First-principles data

Ga13Nb5 (space group Cmmm) by HSE06 + spin-orbit coupling -> undoped conductivity over relaxation time (300 K) 180 ×10¹⁸ per Ω m s, undoped conductivity over relaxation time (600 K) 180 ×10¹⁸ per Ω m s, undoped conductivity over relaxation time (900 K) 180 ×10¹⁸ per Ω m s
Zn7MgO8 (space group P3m1) by r²SCAN + spin-orbit coupling -> undoped conductivity over relaxation time (a, 900 K) 0.00070 ×10¹⁸ per Ω m s, undoped conductivity over relaxation time (c, 900 K) 0.00068 ×10¹⁸ per Ω m s
SnHgTl2Te4 (space group I-42m) by HSE06 + spin-orbit coupling -> undoped conductivity over relaxation time (300 K) 0.0012 ×10¹⁸ per Ω m s, undoped conductivity over relaxation time (600 K) 0.12 ×10¹⁸ per Ω m s, undoped conductivity over relaxation time (900 K) 0.74 ×10¹⁸ per Ω m s
Al2SiS (space group I-42d) by r²SCAN + spin-orbit coupling -> undoped conductivity over relaxation time (900 K) 0.0022 ×10¹⁸ per Ω m s